Computed values

Within r2SCAN+U, orthorhombic VO in No. 59 is found to have an electric field gradient Vzz at V of 0.44 ×10²¹ V/m², a V quadrupolar asymmetry parameter ηQ of 0.72, a magnitude of CQ(V) of 0.557 MHz, a highest zero-field quadrupole resonance frequency of the V nuclei of 0.113 MHz, an electric field gradient Vzz at O of -0.42 ×10²¹ V/m² and an O quadrupolar asymmetry parameter ηQ of 0.74.
La4Pd2Ag5 in P2/m was studied in DFT-r2SCAN, where its hyperbolic bandwidth equals 0.00 eV and its mean imaginary part of the interband dielectric function from 800 to 2500 nm equals 38.
Co8Ga in I4/mmm was studied in DFT-r2SCAN, where its DOS at EF equals 0.59 per eV per atom.
Lanthanum replacing tantalum in glassy O71.43Ta28.57 (averaged over sites) was studied in DFT-HSE06 (remark: this method failed its lab check; a learned potential made the glass), where its (−1/0) charge transition level above the VBM equals 2.41 eV, its (−1/0) charge transition level below the CBM equals 2.47 eV, its (−2/−1) charge transition level above the VBM equals 1.44 eV, its (−2/−1) charge transition level below the CBM equals 3.44 eV, its (−2/0) charge transition level above the VBM equals 1.93 eV and its (−2/0) charge transition level below the CBM equals 2.96 eV.
monoclinic TiP4O12 in No. 15 was studied in DFT-r2SCAN, where its G-modulus equals 33.8 GPa, its elastic modulus (E) equals 73.0 GPa, its transverse contraction ratio equals 0.08, its volumetric mass density equals 2.82 g/cm^3, its bulk modulus B equals 26.3 GPa and its universal anisotropic index equals 2.1.
Within DFT-r2SCAN, Mg2Rh5GeB2 in P4/mbm (elements: Mg and Rh) is found to have a ΔE for the lowest-energy Mg↔Rh site swap of 3.54 eV.
Im-3m Ta(110) on a Cc Cu2SiS3(010) substrate was studied in r2SCAN+rVV10 with HSE06 band edges (remark: this method failed a lab check: a barrier's change between two metals on one substrate), where its n-type Schottky barrier height equals 1.18 eV and its p-type Schottky barrier height equals 1.33 eV.
Within r2SCAN with HSE06 band edges, antisite strontium on the magnesium sublattice in trigonal Sr3Mg2Cu2As4 in No. 164 (growth conditions giving the lowest defect formation energy) is found to have a midgap formation energy of 1.39 eV.
Within r2SCAN+rVV10, monoclinic C14H10CdN12S2 in No. 14 is found to have an electric field gradient Vzz at Cd of 4.94 ×10²¹ V/m², a Cd quadrupolar asymmetry parameter ηQ of 0.44, an electric field gradient Vzz at S of 21.3 ×10²¹ V/m², a S quadrupolar asymmetry parameter ηQ of 0.21, a magnitude of CQ(S) of 35.7 MHz and a highest zero-field quadrupole resonance frequency of the S nuclei of 18.0 MHz.
Within r2SCAN+rVV10, tetragonal Ca4LaSe5 in No. 139 is found to have a B0 of 58 GPa.
Within r2SCAN+rVV10, monoclinic BaSn6Bi2 in No. 12 is found to have a DOS at EF of 0.29 per eV per atom.
Within DFT-r2SCAN, α-Co2Si is found to have an average phonon frequency of the Co atoms of 226 cm^-1 and an average phonon frequency of the Si atoms of 322 cm^-1.